Computed values

CdZnSi2As4 [I-4] by r2SCAN meta-GGA -> cell volume 363.2 Å³, number of formula units Z 2
Sr2CaMoO6 [C2/m] by DFT (PBEsol) -> unit cell volume (20 atoms) 272.1 Å³
Sr2LaCu9 [R-3m] by r2SCAN meta-GGA -> volume of the unit cell (hexagonal axes, 36 atoms) 620.3 Å³
Ga5As2PS3 [Pmm2] by r2SCAN meta-GGA -> cell volume V 245.7 Å³, number of atoms in the cell 11
Fe2AlCrO6 [Pna2_1] by r²SCAN+U -> unit-cell volume (40 atoms) 408.0 Å³
K2PdO3 [C2/m] by DFT (PBE) -> cell volume V 350.6 Å³, number of atoms in the cell 24
Si2P2O [Cmc21] by PET-MAD-S 1.6 (machine-learned potential) -> volume of the unit cell (20 atoms) 371.0 Å³
Pt4Zn11Al [I4/mmm] by DFT (PBEsol) -> unit-cell volume 443.2 Å³, number of atoms in the cell 32
MgCdO2 [P3m1] by r²SCAN+D4 -> unit cell volume 55.76 Å³, number of formula units Z 1
V5Mo3 [P4/mmm] by DFT (PBEsol) -> volume of the conventional unit cell 109.9 Å³, number of atoms in the cell 8
CaAs2O6 [P-31m] by DFT-LDA -> cell volume V 101.2 Å³, number of formula units Z 1
Ba4SbP [Cmcm] by r²SCAN+SOC -> cell volume 956.4 Å³, number of atoms in the cell 24